Compound & Space group & Theory & Daylight transmission at 10 nm thickness [%] & Hyperbolic bandwidth [eV] & Interband ε2 averaged over 800–2500 nm \\
\hline
Ca2Au3Sn & Fmmm & r²SCAN & 47 & 0.00 & 34 \\
Sc3Se2S & Immm & r²SCAN & 66 & 0.19 & 17 \\
Sn6As2TeSe3 & No. 12 & r2SCAN+rVV10 & 9 & 0.04 & 10 \\